r2SCAN gives TaWAl$_2$ (space group Pm) a (ρλ)_max (worst transport axis) of 16.4 ×10⁻¹⁶ Ω m². HSE06 predicts that RbNa$_3$(O$_2$)$_4$ (space group I4/mmm) has a calculated energy band gap of 1.02 eV. r2SCAN predicts that Eu$_2$P$_3$O$_{10}$ (space group Cm) has a stiffness coefficient c$_{44}$ of 41.9 GPa, a stiffness coefficient c$_{55}$ of 33.8 GPa, a stiffness coefficient c$_{66}$ of 41.7 GPa, a stiffness coefficient c$_{15}$ of 16.2 GPa, a stiffness coefficient c$_{25}$ of -2.9 GPa and a stiffness coefficient c$_{35}$ of 0.8 GPa. r2SCAN predicts that Sr2LaPd (space group Cmcm) has an enthalpy of formation of -0.34 eV atom⁻¹. r2SCAN predicts that Zr$_6$Sn$_2$Si (space group P-62m) (remark: metallic, and in good metals electrons carry most of the heat) has a bulk-to-shear modulus ratio of 1.77, a speed of sound (longitudinal) of 5.50 km s⁻¹, a v$_t$ of 3.12 km s⁻¹, a mean acoustic wave velocity of 3.47 km s⁻¹, a Debye temperature θ$_D$ of 369 K and a minimal lattice thermal conductivity (k$_{min}$) of 0.83 W/(m K). r2SCAN+rVV10 gives KTlCl$_4$ (space group I4$_1$/a) an average QTAIM atomic volume of K of 20.4 Å^3, an average QTAIM atomic volume of Tl of 20.2 Å^3 and an average QTAIM atomic volume of Cl of 33.1 Å^3. r2SCAN+rVV10 predicts that NaAlTeS (space group Cc) has a S quadrupolar coupling constant C$_Q$ (absolute value) of 10.1 MHz and a position of the highest-frequency peak in the sulfur NQR spectrum of 5.68 MHz. r2SCAN+U gives FrNiPdF5 (space group Imma) a VB1–VB2 splitting in the spin channel of the VBM of 0.72 eV. PBEsol predicts that Li$_2$CaAg$_2$As$_2$ (space group R-3m) (+0.75% uniaxial strain parallel to [0001]) has a cell volume per atom of 18.3 Å³ per atom. AM05 predicts that ScAlN2 (space group Pmmn) has a calculated energy band gap of 0.78 eV. r2SCAN+rVV10 predicts that TaAs (101) [I4$_1$md]/V$_2$O$_5$ (001) [P2$_1$/m] has a minimum interfacial distance of 1.99 Å and an interface dipole Δ of -2.75 eV. r2SCAN gives Sr3AlWN5 (space group P-1) an enthalpy of formation of -1.20 eV atom⁻¹. MS-PBEl gives RhNbO$_4$ (space group Cmmm) a calculated energy band gap of 0.00 eV. r2SCAN+rVV10 gives C$_5$H$_4$O$_4$ (space group Cmcm) an enthalpy of formation of -0.36 eV atom⁻¹. rVV10 gives C8H6N2O2S4 (space group P-1) (at 1.5 GPa) a conduction-band effective mass of 0.77 m0. TM predicts that Pb$_4$SnS$_2$Se$_3$(0 1 0) surface (space group Cm) (8.5-Å-thick slab) (remark: doubtful: it includes the strain energy of another functional's geometry) has a surface energy σ of 0.37 J/m². r2SCAN predicts that barium zinc oxysulfide(1 0 0) surface (space group Cmcm) (top layer BaZnOS, then BaZnOS) has a surface energy σ of 0.80 J/m². r2SCAN+rVV10 with HSE06 band edges predicts that a Cr-on-Sn substitution in Ag$_2$CdSnS$_4$ (space group Pc) has an emission bandwidth at 300 K for electron capture by a center of charge +1 of 0.23 eV. r2SCAN+rVV10 gives C$_8$H$_8$K$_2$O$_8$Zn (space group C2/c) a [10−1] hole mass of 5.8 m0 and a hole mass along an axis tilted 14° from [101] of 40 m0. r2SCAN gives K$_2$IrTa$_3$O$_{12}$ (space group R-3m) an average QTAIM atomic volume of K of 24.5 Å^3, an average QTAIM atomic volume of Ir of 10.0 Å^3, an average QTAIM atomic volume of Ta of 8.9 Å^3 and an average QTAIM atomic volume of O of 15.7 Å^3. OFR2 predicts that K$_2$SeO$_3$ (space group P-3m1) has a hole conductivity effective mass (directional harmonic mean) of 3.290 m0. LDA gives a C-on-S substitution in rock salt scandium monosulphide (space group Fm-3m) (substitution level 1/16) (remark: doubtful: it includes the strain energy of another functional's geometry) a substitution energy E$_{sub}$ of 2.39 eV. r2SCAN+U predicts that CoIn$_2$GeO$_6$ (space group R3) (600 K) has a lattice thermal conductivity κ$_L$ in the a direction of 4.6 W/(m K), a κ$_L$ along b of 4.6 W/(m K) and a lattice thermal conductivity along [001] of 4.4 W/(m K). r2SCAN+rVV10 gives Ag3TeI (space group R3) an energy above the ground-state hull of 24 meV atom⁻¹, a cohesive energy (E$_{coh}$) of 2.82 eV atom⁻¹, a crystal density of 7.32 g/cm^3 and a ΔH$_f$ (incl. SOC) of -0.123 eV atom⁻¹.